Computed values

At the HSE12s level, BaCaSe$_{6}$ (space group Amm2) (remark: doubtful: the cell and its end members may not have kept one structure) shows a formation energy referenced to the Cmcm phases of BaSe$_{3}$ and CaSe$_{3}$ of 23.18 meV per atom.